DFT results

Compound; Space group; Functional; Result
NiAl; R-3m; optB88-vdW; "density of states within about 0.2 eV of the Fermi energy 0.391 states/eV per atom; average Fermi velocity 6.446 10⁵ m/s"
Ni4TeS3; Pm; rVV10; density of states within about 0.2 eV of the Fermi energy 0.795 states/eV per atom